Computed values

Task: estimate the r2SCAN with spin–orbit coupling result for trigonal BiInWO6 (P-31c).
Answer: thermopower S (undoped, T = 900 K) 71 μV/K

Q: What does r2SCAN with spin–orbit coupling give for monoclinic RbAuBr3 (C2/m) (remark: The undoped crystal's own electrons and holes change the coefficient by 10 μV/K or more up to 10¹⁹ per cm³ at 600 K and up to 10²⁰ at 900 K, and the second set's often at heavier doping and lower temperature too. Those values, of which some even have their sign reversed, hang on the gap, and on giving electrons and holes the same relaxation time. r2SCAN usually makes a gap too narrow. HSE06 gives these bands a gap of 0.76 eV)?
A: The thermopower S (undoped, T = 300 K) is -208 μV/K, the thermopower S (undoped, T = 600 K) is -107 μV/K and the thermopower S (undoped, T = 900 K) is -77 μV/K.

Q: What does HSE06 with spin–orbit coupling give for Ge5Se4S (C2/m)?
A: The Seebeck coefficient along the most conductive principal axis at room temperature without doping is 149 μV/K, the Seebeck coefficient along the most conductive principal axis at 600 K without doping is 87 μV/K, the Seebeck coefficient along the most conductive principal axis at 900 K without doping is 64 μV/K, the S (undoped, second-best conducting axis, 300 K) is 148 μV/K, the S (undoped, second-best conducting axis, 600 K) is 84 μV/K and the S (undoped, second-best conducting axis, 900 K) is 59 μV/K.

Task: estimate the HSE06 with spin–orbit coupling result for monoclinic Sb2Se3 (P21/m).
Answer: thermopower S at room temperature (undoped, direction of third-highest electrical conductivity) -566 μV/K, thermopower S at 600 K (undoped, direction of third-highest electrical conductivity) -307 μV/K and thermopower S at 900 K (undoped, direction of third-highest electrical conductivity) -237 μV/K